Formula; Space group; System; Functional; Remark; Result
SnZn2Mg3; P4/mmm; -; LDA; -; DOS near EF (about ±0.2 eV) 0.375 states/eV per atom
GaIr2YSi; P4/nmm; -; LDA; -; DOS near EF (about ±0.2 eV) 0.575 states/eV per atom
VTlAgF6; F-43m; -3% biaxial strain in the (111) plane; PBEsol; doubtful: the average over energy may be far from the value at the Fermi level itself, and can even change the other way; DOS near EF (about ±0.2 eV) 0.912 states/eV per atom
ZnRh2Sc3; P4/mmm; -; MS-PBEl; -; DOS near EF (about ±0.2 eV) 0.418 states/eV per atom
Sc3GeTe2; P-3m1; -; HISS+SOC; -; DOS near EF (about ±0.2 eV) 0.332 states/eV per atom
VMnCoSi; F-43m; -; r²SCAN; doubtful; "DOS near EF (about ±0.2 eV) 0.528 states/eV per atom; mean magnitude of the group velocity on the Fermi surface 2.526 10⁵ m/s; DOS spin polarization near EF 99.22 %; maximum spin magnetic moment on a single atom 0.988 Bohr magnetons"
Al3Li2Sr; P6/mmm; -; HSE06; -; DOS near EF (about ±0.2 eV) 0.330 states/eV per atom
In2AuNb; P4/mmm; -; OFR2; -; "DOS near EF (about ±0.2 eV) 0.361 states/eV per atom; mean magnitude of the group velocity on the Fermi surface 4.657 10⁵ m/s"
WHfCSi; R3m; at 20 GPa; rSCAN; doubtful: the average over energy may be far from the value at the Fermi level itself, and can even change the other way; DOS near EF (about ±0.2 eV) 0.270 states/eV per atom
Mn2Rh3P; P-3m1; -; PBEsol; -; "DOS near EF (about ±0.2 eV) 0.744 states/eV per atom; DOS spin polarization near EF -17.65 %; maximum spin magnetic moment on a single atom 3.626 Bohr magnetons"
Zr4TiAl3; Fmmm; -; PBEsol; -; "DOS near EF (about ±0.2 eV) 1.088 states/eV per atom; DOS spin polarization near EF 0.18 %; maximum spin magnetic moment on a single atom 0.081 Bohr magnetons"
VTiHfTe6; P3m1; -; rev-vdW-DF2; -; "DOS near EF (about ±0.2 eV) 0.566 states/eV per atom; DOS spin polarization near EF 38.91 %; maximum spin magnetic moment on a single atom 1.344 Bohr magnetons"
HgCd4O5 (001); I4/m; 4.7 Å film; N12; -; DOS near EF (about ±0.2 eV) 0.204 states/eV per atom
SiBiTe3; P21/m; -; TASK; doubtful; DOS near EF (about ±0.2 eV) 0.292 states/eV per atom
Ta2HfS2Se4; P3m1; +1.5% biaxial strain in the (0001) plane; r2SCAN+D3(BJ); -; "DOS near EF (about ±0.2 eV) 0.590 states/eV per atom; E(ε) − E(0) 6.534 meV atom⁻¹; average of the two in-plane principal stresses (tension taken as positive) 3.098 GPa"
VPd2; Immm; -1% biaxial strain in the (010) plane; PBEsol; -; "DOS near EF (about ±0.2 eV) 0.791 states/eV per atom; mean magnitude of the group velocity on the Fermi surface 4.218 10⁵ m/s; E(ε) − E(0) 1.762 meV atom⁻¹; average of the two in-plane principal stresses (tension taken as positive) -2.305 GPa"
δ-AuSn; P63/mmc; -; HSE06; -; "DOS near EF (about ±0.2 eV) 0.320 states/eV per atom; mean magnitude of the group velocity on the Fermi surface 11.52 10⁵ m/s"
PtRhMo2; Cmmm; +4.5% shear strain between [100] and [010]; LAK; -; "DOS near EF (about ±0.2 eV) 0.664 states/eV per atom; mean magnitude of the group velocity on the Fermi surface 5.018 10⁵ m/s; E(ε) − E(0) 16.70 meV atom⁻¹; σ_shear 7.746 GPa"
TiVSe3Te; Pm; -; r2SCAN+D3(BJ); -; "DOS near EF (about ±0.2 eV) 0.400 states/eV per atom; DOS spin polarization near EF 61.59 %; maximum spin magnetic moment on a single atom 1.510 Bohr magnetons"
CrTe2; Pnnm; +0.5% biaxial strain in the (001) plane; r²SCAN; not the ground state; "DOS near EF (about ±0.2 eV) 0.556 states/eV per atom; maximum spin magnetic moment on a single atom 3.158 Bohr magnetons; E(ε) − E(0) 0.465 meV atom⁻¹; average of the two in-plane principal stresses (tension taken as positive) 0.622 GPa"
InAlAsSb; P21/m; on the lattice of InAlPSb; HSE06; -; DOS near EF (about ±0.2 eV) 0.242 states/eV per atom